Sr2InTaO6 (C2/m), Sr vacancy, in the growth that favours it most by r2SCAN with HSE06 band edges (remark: further charges may be stable) => midgap formation energy 0.20 eV
CrMn4Co10Ga5 (R-3m, rhombohedral) by r2SCAN meta-GGA => Bader partial charge averaged over Cr sites 0.74 e, Bader partial charge averaged over Mn sites 0.53 e, Bader partial charge averaged over Co sites -0.38 e, Bader partial charge averaged over Ga sites 0.19 e
Ba2GeTe2S2 (P21/m) by r2SCAN+rVV10 => hull distance 0.0 meV per atom, E_coh 4.34 eV atom⁻¹, mass per unit volume 4.97 g/cc, formation energy with SOC -1.524 eV atom⁻¹
Li2CaPuCl8 (P-1) by r2SCAN+U => calculated bandgap 1.58 eV
MgScCu4 (F-43m), +1% uniaxial strain along [111] by WC => density of electronic states g(E) within roughly 0.2 eV on either side of the Fermi level 0.530 states/eV per atom
Cd2Ge (Fm-3m, cubic) by WC => heat of formation 0.12 eV atom⁻¹
Cd3Zn4Se7 (R3m, rhombohedral), (0001)-plane biaxial strain: +2% by HSE06 hybrid DFT => frequency of the lowest Γ-point optical mode (negative values denote imaginary frequencies) 23.15 cm⁻¹
KHfPS5 (C2/m, monoclinic) by r2SCAN+rVV10 => conduction-band effective mass 1.30 m0
chalcopyrite cadmium tin phosphide (I-42d, tetragonal), native phosphorus interstitial (P_i) by r2SCAN+rVV10 with HSE06 band edges => donor level (0/+) above Ev 0.91 eV, donor level (0/+) below Ec 0.29 eV, acceptor level (-/0) above Ev 1.14 eV, acceptor level (-/0) below Ec 0.06 eV
Mg2Zr3PdPt2Al (Amm2, orthorhombic) by r2SCAN meta-GGA => unscreened Drude plasma frequency ħω_p 3.46 eV, minimum unscreened plasma energy over polarizations 2.43 eV, lowest plasmon energy 14.93 eV, plasmonic figure of merit −ε′/ε″ at 633 nm 0.27, opaque-surface solar absorptance α_sol 40 %, daylight transmittance of a 10 nm film 23 %
indium bismuthide (C2/m, monoclinic) by GGA-PBEsol (remark: doubtful) => energy per atom referenced to the P2/m-ordered phase with 50% unlike pairs -25.25 meV per atom
Ba2PtAu3Ge4 (P-4m2, tetragonal) by r2SCAN meta-GGA => plasma energy ħω_p 4.59 eV, vF,rms 6.01 ×10⁵ m/s, resistivity–mean free path product (ρλ) 15.2 ×10⁻¹⁶ Ω m², minimum plasma energy ħω_p 2.82 eV, largest principal value of ωp 5.26 eV, ρ0λ along the best axis 11.5 ×10⁻¹⁶ Ω m²
Ag2SnS2Se (Cmc21, orthorhombic) by r2SCAN meta-GGA => frequency of the lowest Γ-point optical mode (negative values denote imaginary frequencies) 24.63 cm⁻¹, κl,avg (300 K) 0.358 W/m-K, κl,avg (300 K, no isotope scattering) 0.359 W/m-K
ZnInO(PO4) (Pnnm) by r2SCAN+rVV10 => mass per unit volume 4.56 g/cc, energy relative to competing phases 92 meV per atom, E_coh 4.82 eV atom⁻¹
LiNdBe2H8 (P-3) by r2SCAN shifted to the HSE06 gap (remark: 4f levels left out) => direct-transition absorption onset at α = 1 × 10⁴ cm⁻¹ 4.06 eV, calculated onset–gap separation (E_onset − E_gap) 0.11 eV, direct-transition absorption onset at α = 10 × 10⁴ cm⁻¹ 4.31 eV, coefficient of direct absorption for 589 nm light 0.00 per μm, ideal solar cell efficiency for a 0.5 μm thick absorber with direct absorption only 0.0 %
MgO(100) on a RuGa2(111) substrate by r2SCAN+rVV10 => work of separation W_sep 0.702 J m-2, shortest nearest-neighbor distance across the interface 2.10 Å, interfacial dipole energy -1.73 eV